Simulation summary

NbZrF6 [Fm-3m, No. 225]; PBE; volume of the conventional unit cell (Z = 4) 600.6 Å³
GaSb6P2As5 [R3m, No. 160]; PBEsol; volume of the unit cell (hexagonal axes, Z = 3) 1122 Å³; volume per atom 26.72 Å³
Mg6IrZn [I4/mmm]; r2SCAN; cell volume 299.7 Å³; number of formula units Z 2
Hf3B2N2 [R-3m, No. 166]; r2SCAN; unit-cell volume (hexagonal axes, Z = 3) 228.7 Å³; volume per atom 10.89 Å³